Computed values

Crystal  Symmetry  Method  Intrinsic resistivity at 300 K [μΩ·cm]
Sc6Ru5Si  Cmmm  r2SCAN meta-GGA  13.0
tetragonal LuMn2Ge2  #139  DFT (PBEsol)  90.0